First-principles data

Q: What does DFT-r2SCAN give for the (130) surface of BaZrSiO5 [C2/c] (ending in 2 O over O)?
A: The surface energy is 1.08 J/m2.

Q: What does vdW-DF3-opt1 give for an orthorhombic HfPd₆Zn₅(010) slab [Cmmm, No. 65] (d_slab = 18.1 Å) (remark: doubtful: it includes the strain energy of another functional's geometry)?
A: The surface energy is 1.66 J/m2.

Task: estimate the DFT-r2SCAN result for the (10-10) surface of MnNiAs [P-62m] (ending in Mn over As).
Answer: surface energy 1.23 J/m2

Task: estimate the r2SCAN+rVV10 result for the (01-12) surface of Co2AlRh3S8 [R3m].
Answer: surface energy 0.96 J/m2